First-principles data

Formula & Symmetry & Theory & Constant-volume heat capacity at 298 K (r2SCAN, harmonic approximation) [J/(mol K)] \\
\hline
MgGeO2(OH)2 & Cm & r²SCAN+rVV10, harmonic, at constant volume & 110.4 \\
ordered Mn$_5$Ge$_{1.5}$Si$_{1.5}$ & P$\bar{6}$2m & r²SCAN, harmonic, at constant volume & 180.0 \\